DFT results

| Formula | Symmetry | Method | Result |
|---|---|---|---|
| YRh3H6 | R32 | r²SCAN | cell volume V (hexagonal axes) 254.1 Å³; number of atoms in the cell 30 |
| potassium hexachlorohafnate | Fm-3m | r2SCAN+rVV10 | cell volume V 967.3 Å³; number of atoms in the cell 36 |
| Ge3Si5 | Amm2 | GGA-PBE | cell volume V 346.0 Å³; number of formula units Z 2 |
| Nb8Os | I4/mmm | GGA-PBEsol | cell volume V 305.0 Å³; number of formula units Z 2 |
| BeAg2SnS4 | I-4 | BEEF-vdW | cell volume V 353.6 Å³; number of atoms in the cell 16; volume per atom 22.10 Å³ |
| Nb3WC4 | Pmmn | GGA-PBEsol | cell volume V 172.0 Å³; number of formula units Z 2 |
| Bi2TaSbO8 | Immm | GGA-PBE | cell volume V (24 atoms) 351.7 Å³ |
| TiTa3S6 | P63/mcm | r2SCAN+rVV10 | cell volume V (20 atoms) 355.4 Å³; volume per atom 17.77 Å³ |